Calculated properties

Co5Ta4, (100) film, parent-cubic {110} orientation, thickness of about 12 Å, with replacement of the outermost cobalt by rhodium by r2SCAN => density of states N(E) averaged over approximately E_F ± 0.2 eV 0.715 states/eV per atom
ScSbS (space group P4/nmm), ε = +4.5% along [001], all other strain components zero by PBEsol => density of states N(E) averaged over approximately E_F ± 0.2 eV 0.133 states/eV per atom, energy relative to the unstrained structure 17.21 meV/atom, axial stress under uniaxial loading (tensile positive) 5.465 GPa
In2CuAg2Pd (space group P3m1) by PBEsol => density of states N(E) averaged over approximately E_F ± 0.2 eV 0.260 states/eV per atom
Zn2Pd2Ca (space group I4/mmm) by LDA (VWN) => density of states N(E) averaged over approximately E_F ± 0.2 eV 0.347 states/eV per atom
Ta2TiSiC4 (space group P3m1), (11-20) surface, 8.2 Å film by r2SCAN => density of states N(E) averaged over approximately E_F ± 0.2 eV 0.380 states/eV per atom
Al5N2As3 (space group Imm2) by HSE06 => density of states N(E) averaged over approximately E_F ± 0.2 eV 0.022 states/eV per atom
Bi2Sc2Sr2S(1 0 0) surface (space group I4/mmm), t_film = 9.7 Å by HISS => density of states N(E) averaged over approximately E_F ± 0.2 eV 0.698 states/eV per atom
CuMgSSe (space group R3m) by TASK => density of states N(E) averaged over approximately E_F ± 0.2 eV 0.601 states/eV per atom
SnPb3O (space group Pm-3m), in the Ca3SnO lattice by r2SCAN => density of states N(E) averaged over approximately E_F ± 0.2 eV 0.187 states/eV per atom
Hf2Nb2Ge3 (space group C2/m) by r2SCAN => density of states N(E) averaged over approximately E_F ± 0.2 eV 0.358 states/eV per atom
AuPd3Sb8(0001) surface (space group R-3), t_film = 11.3 Å by HSE06 => density of states N(E) averaged over approximately E_F ± 0.2 eV 0.352 states/eV per atom
ordered Hf3Al0.5Ga0.5N (space group Amm2), uniaxial [001] strain of +1.6% by PBEsol => density of states N(E) averaged over approximately E_F ± 0.2 eV 0.473 states/eV per atom, energy relative to the unstrained structure 2.159 meV/atom, axial stress under uniaxial loading (tensile positive) 2.679 GPa